Simulation summary

| crystal | symmetry | case | method | remark | CBM effective mass [m_0] |
|---|---|---|---|---|---|
| tetragonal YIn(PO4)2 | I-4m2 | - | DFT-r2SCAN | - | 0.55 |
| tetragonal Ag2BeGeSe4 | I-4 | - | HSE06 with spin-orbit coupling where it matters, over all directions | - | 0.17 |
| Sr3Zr2O7 | I4/mmm | - | DFT-r2SCAN | - | 0.57 |
| tetragonal KCdAs | P4/nmm | - | r2SCAN+rVV10 | - | 0.12 |
| rhombohedral Bi3InO6 | R-3 | - | DFT-r2SCAN | - | 1.20 |
| monoclinic NaZnF4 | P21/c | - | DFT-r2SCAN | - | 4.90 |
| CaCo2Mn4O12 | P1 | - | r2SCAN+U+rVV10 | - | 2.20 |
| monoclinic P2OS2 | C2/m | - | OFR2 | doubtful | 0.46 |
| alpha-CaAlF5 | C2/c | - | DFT-r2SCAN | - | 0.58 |
| rhombohedral NaGaSn2Cl6 | R3 | - | r2SCAN+rVV10 | - | 1.50 |
| orthorhombic Cs2HgClBr3 | Immm | - | DFT-r2SCAN | - | 0.56 |
| triclinic ordered In2Si0.5Ge0.5S5 | P1 | - | DFT-r2SCAN | - | 0.34 |
| tetragonal MnMg3Se4 | P-42m | - | N12 | - | 2.63 |
| α-TeO2 | P41212 | +2% isotropic strain within the (001) plane | DFT-HSE06 | - | 0.89 |
| monoclinic ordered Ba0.5Sr0.5O2 | C2/m | 12 GPa | DFT (LDA) | - | 0.51 |
| tetragonal BaZnAm2O5 | I4/mcm | - | DFT-r2SCAN | - | 3.70 |
| orthorhombic BaH2TeO2F4 | Pmn21 | - | DFT-r2SCAN | - | 2.90 |
| monoclinic C4H8BF4LiO | P21/c | - | r2SCAN+rVV10 | - | 1.30 |
| hexagonal Ca4CuP3 | P63/mmc | - | DFT-r2SCAN | - | 1.90 |
| monoclinic C4H16Fe3N4Se4 | C2/c | - | r2SCAN+rVV10 | - | 13.00 |
| K2Ga4O7 | P-31m | - | DFT-r2SCAN | - | 0.33 |
| BaZnPt2O6 | Amm2 | - | TASK | - | 1.21 |
| cubic NaBaHgBi | F-43m | - | DFT-PBEsol | - | 0.16 |
| Ga3Al3P4As2 | P3m1 | - | r2SCAN+rVV10 | - | 0.35 |
| monoclinic Sb2OSTe | C2/m | - | rev-vdW-DF2 | - | 0.22 |
| orthorhombic Tl2CuI3 | Pnnm | - | r2SCAN+rVV10 | - | 0.27 |
| monoclinic Li4GdOsO6 | C2 | - | DFT-r2SCAN | - | 4.50 |
| monoclinic AlSe | C2/m | - | r2SCAN+rVV10 | - | 0.96 |
| 3R delafossite YCuO2 | - | - | DFT-r2SCAN | - | 0.71 |
| K2MnGeCl6 | P-1 | - | r2SCAN+U+rVV10 | - | 0.82 |
| KTlIn2Br4 | P2/m | - | r2SCAN+rVV10 | - | 0.35 |
| monoclinic ZnMnF5 | P21/c | - | r2SCAN+U | - | 3.40 |